Computed values

compound	symmetry	theory	cell volume (16 atoms) [Å³]	volume per atom [Å³]
CdCuSi2P4	I-4	DFT-PBEsol	306.4	19.15